Formula  Symmetry  Theory  Result
Sc7ZrSb4  I-42m  DFT (PBEsol)  unit-cell volume (24 atoms) 538.0 Å³
GaInSSe  P-6m2  SevenNet-l3i5+D3(BJ) (machine-learned potential)  unit-cell volume 205.3 Å³; number of formula units Z 2
GeSc2SeTe3  R3m  r2SCAN+rVV10  cell volume V (hexagonal axes) 599.7 Å³; number of atoms in the cell 21
MgSnN2  Pna21  r2SCAN+rVV10  unit-cell volume 221.3 Å³; number of atoms in the cell 16
cadmium diphosphide (CdP2)  I4122  SOGGA  cell volume (Z = 4) 256.0 Å³
Pd3Ti3GeP2  P-62m  r2SCAN meta-GGA  unit-cell volume (9 atoms) 132.6 Å³
tetragonal barium metatitanate  P4mm  DFT (PBEsol)  unit cell volume (Z = 1) 64.06 Å³
BeYKSe3  Cmcm  r2SCAN+rVV10  cell volume V 617.5 Å³; number of formula units Z 4; volume per atom 25.73 Å³
GdOs2  P63/mmc  r2SCAN meta-GGA  cell volume V (12 atoms) 217.0 Å³; volume per atom 18.09 Å³
SnLi4Te4  Cmcm  HSEsol  cell volume V 1037 Å³; number of formula units Z 4
Mn3CrMo2  R-3m  MACE-MPA-0 (machine-learned potential)  unit cell volume (hexagonal axes) 230.9 Å³; number of atoms in the cell 18
CdLi2SiS4  C2  r2SCAN meta-GGA  cell volume 1009 Å³; number of formula units Z 6